Q: What does r²SCAN give for Nb2VPt (P42/mmc)?
A: The main component V$_{zz}$ of the EFG tensor at Nb is 9.20 ×10²¹ V/m², the Nb quadrupolar asymmetry parameter η$_{Q}$ is 0.26, the absolute value of the nuclear quadrupole coupling constant of niobium is 71.2 MHz, the highest pure quadrupole resonance frequency of niobium is 11.8 MHz, the main component V$_{zz}$ of the EFG tensor at V is -0.45 ×10²¹ V/m² and the V quadrupolar asymmetry parameter η$_{Q}$ is 0.00.

Q: What does r²SCAN give for Ti4WC4N (R-3m)?
A: The ΔE$_{f}$ is -1.00 eV/atom.

Task: estimate the HSE06 result for a Sb interstitial (Sb$_{i}$) in stibioclaudetite (SbAsO$_{3}$) (P2$_{1}$/c, #14).
Answer: (+1/+3) thermodynamic transition level above the valence band edge 1.86 eV, (+1/+3) thermodynamic transition level below the conduction band edge 2.64 eV, (-3/-1) thermodynamic transition level above the valence band edge 4.12 eV and (-3/-1) thermodynamic transition level below the conduction band edge 0.38 eV

Task: estimate the rMS-RPBEl result for a W dopant on a Nb site (WNb) in Zr$_{2}$Ti$_{2}$NbN$_{5}$ (R$\bar{3}$m, #166) (substituted fraction x = 1/4).
Answer: DOS within ~0.4 eV of E$_{F}$ 0.399 states/eV per atom

Q: What does r²SCAN give for SrNiGeSi$_{2}$ (I4mm, #107)?
A: The ΔE$_{f}$ is -0.45 eV/atom.

Q: What does HSE06+BSE give for ZnAlBO4 (I-4) (+1.6% biaxial strain in the (001) plane, other dimensions held)?
A: The lowest direct exciton binding energy is 0.581 eV, the lowest bright exciton energy is 5.566 eV and the refractive index n at 589 nm with electron-hole interaction is 1.785.

Q: What does r2SCAN with HSE06 band edges give for LaSi2 on ZnTe(001) (remark: this method failed a lab check: a barrier's change between two contacts on one III–V crystal; this method failed a lab check: a barrier's change between two nitrides or other such compounds on Si or Ge)?
A: The electron barrier height is 0.61 eV and the hole barrier height is 1.35 eV.

Task: estimate the r²SCAN result for KNa$_{2}$CuO$_{2}$ (I4mm, #107).
Answer: energy above the convex hull 7 meV atom⁻¹, E$_{coh}$ 3.33 eV/atom and ρ$_{calc}$ 2.98 g/cc

Task: estimate the r2SCAN+rVV10 result for R-3c Al2O3(0001) on F-43m AlAs(110), fit 2.
Answer: work per unit area to separate the interface into two free surfaces 1.09 J/m2, smallest cross-interface atomic separation 1.71 Å and interface dipole barrier -1.19 eV

Q: What does r²SCAN give for Y8Ru (P-62m)?
A: The maximum integrated spin magnetization within an atomic sphere is 0.24 μB.

Q: What does r2SCAN+rVV10 shifted to the HSE06 gap give for Rb$_{3}$TaTe$_{2}$S$_{2}$ (Fmm2, #42)?
A: The RI (long-wavelength limit) is 2.13, the optical dielectric constant is 4.52, the n at 589 nm is 2.31, the long-wavelength birefringence is 0.133, the Δn(589 nm) is 0.275 and the direct optical absorption onset E$_{onset}$ at 1 μm⁻¹ is 2.54 eV.

Task: estimate the r²SCAN result for Sr2GaSi3 (Pmm2).
Answer: electronic density of states at the Fermi level N(E$_{F}$) 0.39 per eV per atom